First-principles data

Calculations on Au2ZnGa2 (P-3m1) with r²SCAN yield an average net Bader charge per Au atom of -0.89 e, an average net Bader charge per Zn atom of 0.55 e and an average net Bader charge per Ga atom of 0.62 e.
With GGA-PBEsol, we obtain for FePdPt2 (P4/mmm) (+1.5% uniaxial strain along [110]) (remark: without LO-TO splitting) a highest optical phonon frequency at Γ of 221 cm-1.
With HSE, we obtain for AgZrSi (P6̄m2) (remark: doubtful: it includes the strain energy of another functional's geometry) a formation energy from the elements of -0.4 eV/atom.
With HSE06 with spin–orbit coupling, we obtain for electrons in WAl5 (P6322) a maximum S²σ/τ at 900 K of 0.33 ×10¹⁰ W/(m K² s).